Calculated properties

At the HSE06, as a correction to r2SCAN+rVV10 level, a (102)-oriented surface of Ag2ZnSnS4 [I-42m, tetragonal] shows a surface ionization energy (HSE06) of 6.33 eV and a depth of the HSE06 conduction band minimum below the vacuum level of 4.87 eV.
According to HSE06, as a correction to r2SCAN+rVV10, a (100)-oriented surface of Mg4Te3Se [P-4m2, tetragonal] (atoms: as cut) has a surface ionization energy (HSE06) of 5.45 eV and a depth of the HSE06 conduction band minimum below the vacuum level of 2.29 eV.
At the HSE06, as a correction to r2SCAN+rVV10 level, the (001) surface of Bi5SbO8(NO3)4 [P2] (atoms: as cut) shows a surface ionization energy (HSE06) of 8.65 eV and a depth of the HSE06 conduction band minimum below the vacuum level of 5.42 eV.